Simulation summary

Calculations on AlGeTe (R-3m, #166) with r2SCAN+rVV10 yield a volume of 28.1 Å³/atom.
Calculations on monoclinic RbTaO3 (C2/m) with r2SCAN meta-GGA yield a bulk over shear modulus of 2.62, a longitudinal sound speed of 4.29 km/s, a transverse sound speed of 2.16 km/s, a mean sound speed of 2.42 km/s, a Debye temperature of 282 K and a minimum lattice thermal conductivity of 0.73 W/(m K).
With r2SCAN meta-GGA, we obtain for CaSiTeO6 (P-31c, #163) an energy above hull of 8 meV/atom, a cohesive energy of 5.20 eV/atom, a density of 4.55 g/cm³ and a formation energy with spin-orbit coupling of -2.300 eV/atom.
Calculations on CaMn2(P2O7)2 (P1, #1) with r2SCAN+U yield an electron mass (at 9° from a) of 0.64 m_e and an electron mass (at 9° from the normal to the ac plane) of 0.86 m_e.